Calculated properties

crystal, symmetry, theory, remark, result
In2V2O7, Cm, r²SCAN+U and HSE06, signs depend on the cell's orientation, "piezoelectric polarisation per unit strain, e31 -0.51 C/m2; piezoelectric polarisation per unit strain, e32 -0.03 C/m2; piezoelectric polarisation per unit strain, e33 -0.10 C/m2; piezoelectric polarisation per unit strain, e35 0.29 C/m2"
Ni2PtPd, P4/mmm, PBEsol, -, mean density of states in a window of roughly ±0.2 eV centred on EF 1.581 states/eV per atom; ⟨vF⟩ 2.662 10⁵ m/s; spin polarization ratio near the Fermi energy -58.26 %; Hill-averaged shear modulus GH 92.25 GPa; aggregate Young's modulus Y (VRH) 244.1 GPa; stiffness matrix element C11 321.2 GPa